Calculated properties

PBEsol predicts that tetragonal Mo₃Ge₂Si₄ in No. 139 has a ΔEf of -0.47 eV atom⁻¹. r²SCAN predicts that NaCl-type promethium nitride has a ΔEf of -1.67 eV atom⁻¹. r²SCAN predicts that YFe2Si2 in I4/mmm has a ΔEf of -0.58 eV atom⁻¹. r²SCAN predicts that orthorhombic TaVRhPt in No. 47 has a ΔEf of -0.61 eV atom⁻¹. r²SCAN+rVV10 gives rhombohedral CsPuSeS in No. 160 a ΔEf of -1.87 eV atom⁻¹. r²SCAN+rVV10 gives SrP in P-62m a ΔEf of -1.26 eV atom⁻¹. r²SCAN0 gives Fe2SiO4 in Pnma a ΔEf of -2.42 eV atom⁻¹. Measurements on it find a formation enthalpy of -1480 kJ/mol (orthorhombic). r²SCAN+rVV10 predicts that TlBiCdCl6 in P-31c has a ΔEf of -1.29 eV atom⁻¹. RPA@r²SCAN predicts that rhombohedral V₆C₃N in No. 146 has a ΔEf of -0.64 eV atom⁻¹. r²SCAN gives orthorhombic LaMg₅Zn₂ in No. 71 a ΔEf of -0.18 eV atom⁻¹. PBEsol gives monoclinic Ba₃Zn₂P₄ in No. 12 a ΔEf of -0.88 eV atom⁻¹. PBEsol+D3 predicts that orthorhombic ordered RbKCdSn₀.₅Si₀.₅ in No. 38 has a ΔEf of -0.10 eV atom⁻¹. r²SCAN gives tetragonal Y₅LiIn₄ in No. 123 a ΔEf of -0.50 eV atom⁻¹. r²SCAN+rVV10 gives orthorhombic LaPrI₆ in No. 38 a ΔEf of -1.72 eV atom⁻¹. PBEsol predicts that monoclinic ordered TiSi₀.₇₅Ge₀.₂₅ in No. 12 has a ΔEf of -0.60 eV atom⁻¹. r²SCAN+U predicts that Na2Ti3Cl8 in R-3m has a ΔEf of -1.94 eV atom⁻¹. LDA gives rhombohedral ordered In₀.₅Al₀.₅Y₂Zn in No. 166 (remark: doubtful: it includes the strain energy of another functional's geometry) a ΔEf of -0.43 eV atom⁻¹. HSE06 gives cubic NbCo₂Pt in No. 225 (remark: doubtful: it includes the strain energy of another functional's geometry) a ΔEf of -0.46 eV atom⁻¹. PBEsol+D3(BJ) gives a 2D form of rhombohedral InGeTe in No. 166 (1 layer thick) a ΔEf of -0.04 eV atom⁻¹. r²SCAN gives tetragonal La₂Th₂O₇ in No. 115 a ΔEf of -3.90 eV atom⁻¹. PET-MAD-S 1.6 (machine-learned potential) gives Cu5Bi in C2/m a ΔEf of 0.23 eV atom⁻¹. r²SCAN+rVV10 gives tetragonal La₈ZnBi₅ in No. 82 a ΔEf of -0.96 eV atom⁻¹. r²SCAN+rVV10 gives triclinic C₁₈H₁₂CuIN₆S₂ in No. 2 a ΔEf of 0.05 eV atom⁻¹. r²SCAN predicts that Ta2Mo5 in I4/mmm has a ΔEf of -0.15 eV atom⁻¹.